Formula & Space group & System & Theory & Remark & Result \\
\hline
monoclinic AlVO3 & P21/m, no. 11 & T = 300 K & r2SCAN+U & - & phonon frequency below which 50% of the heat is carried for a grain size of 100 nm 159 cm^-1; phonon frequency below which 90% of the heat is carried for a grain size of 100 nm 341 cm^-1 \\
orthorhombic InB3O6 & Pca21, no. 29 & - & r2SCAN & - & modulus of rigidity 108 GPa; Young's modulus E 259 GPa \\
wurtzite-derived Mg2PN3 & - & - & r2SCAN & - & specific heat (300 K) 0.786 kJ/(kg K) \\
orthorhombic Ru5Rh7 & Cmmm, no. 65 & ruthenium-99 Mössbauer spectra & r2SCAN & - & average Mössbauer isomer shift (IS) referenced to ruthenium metal -0.02 mm/s \\
interface of Al0.6875In0.3125N with GaN (substrate: ZnO(0001)) & - & - & HSE06 with spin–orbit coupling & - & conduction band offset of the second layer with respect to the first layer 0.085 eV; computed band gap of the second layer 3.036 eV \\
rhombohedral Sc8HfN6 & R-3, no. 148 & - & Meep, on r2SCAN & - & polarization extinction ratio (PER) of the wire grid at 365 nm 7.4 dB; wire-grid polarizer transmittance at 365 nm 66 % \\
Cu5SnP & P4/mmm & - & r2SCAN & - & density of states at the Fermi energy including spin-orbit interaction 0.25 per eV per atom \\
amorphous Sb30Se70 & - & - & r2SCAN+rVV10 & a learned potential made the glass & average coordination number Z 2.49; formation energy per atom -0.103 eV per atom \\